First-principles data

With BEEF-vdW, we obtain for ordered Ta0.5Nb0.5As0.5P0.5 [#8] a unit cell volume (16 atoms) of 269.1 Å³.
With r²SCAN+rVV10, we obtain for SnGeS3 [#46] a unit cell volume of 474.6 Å³, a number of atoms in the cell of 20 and a volume per atom of 23.73 Å³.
With r²SCAN+rVV10+SOC, we obtain for Ba3Pb2SnS6 [#5] a unit cell volume of 709.5 Å³ and a number of formula units Z of 2.
With HISS, we obtain for TiAl3Co4 [#229] a unit cell volume of 180.7 Å³ and a number of formula units Z of 2.
With HSE06 hybrid DFT, we obtain for L12 PtFe3 [#221] a unit cell volume of 53.99 Å³ and a number of atoms in the cell of 4.
Calculations on TaIrO4 [Cmmm] with CHGNet 0.3.0 (machine-learned potential) yield a unit cell volume (Z = 2) of 139.6 Å³.
Calculations on Er5Sb3 [Pnma] with r²SCAN+rVV10 yield a unit cell volume (Z = 4) of 852.5 Å³ and a volume per atom of 26.64 Å³.
Calculations on half-Heusler ZrRuTe with PET-MAD-S 1.6 (machine-learned potential) yield a unit cell volume (Z = 4) of 249.7 Å³.